DFT results

orthorhombic LaNiGe<sub>3</sub> (Cmmm)
functional: DFT-r2SCAN
La 5d partial density of states at the Fermi level per eV per La atom: 0.42
La 4f partial density of states at the Fermi level per eV per La atom: 0.061
Ni 3d partial density of states at the Fermi level per eV per Ni atom: 0.36
Ge 4s partial density of states at the Fermi level per eV per Ge atom: 0.020
Ge 4p partial density of states at the Fermi level per eV per Ge atom: 0.17

tetragonal PtGe<sub>4</sub> (P4/nbm)
functional: DFT-r2SCAN
bare intraband plasma frequency ħω_p: 5.45 eV
minimum Drude plasma frequency over polarization directions: 5.34 eV
lowest plasmon excitation energy: 17.77 eV
negative of the ratio of the real to the imaginary part of the permittivity at 633 nm: 0.21
solar-weighted absorptance of an optically thick sample: 30 %
fraction of daylight transmitted by a 10-nm-thick film: 12 %